Simulation summary

Formula; Space group; System; Functional; Result
Bi2MnSe4; C2/m; -; r2SCAN+rVV10; selenium 4p band centre (filled states only, valence band top at zero) -2.81 eV
In(TeO3)Cl; P21/c; holes; r2SCAN+SOC; "thermoelectric power at 900 K and a carrier density of 1e+18 cm⁻³ 817 uV/K; thermoelectric power at 900 K and a carrier density of 1e+19 cm⁻³ 619 uV/K; thermoelectric power at 900 K and a carrier density of 1e+20 cm⁻³ 421 uV/K; thermoelectric power at 900 K and a carrier density of 1e+21 cm⁻³ 228 uV/K"
KCo2P2; I4/mmm; -; r²SCAN; "mass per unit volume 4.17 g/cm^3; energy relative to competing phases -85 meV/atom; crystal binding energy relative to isolated atoms 3.99 eV atom⁻¹; total DOS at the Fermi energy 0.33 per eV per atom"
GaAs/In0.25Al0.3125Ga0.4375P heterostructure grown on GaAs(001); -; -; HSE06+SOC; "band offset CBM(second layer) − CBM(first layer) 0.138 eV; band offset VBM(first layer) − VBM(second layer) 0.541 eV; theoretical bandgap of the first layer 1.30 eV; theoretical bandgap of the second layer 1.98 eV"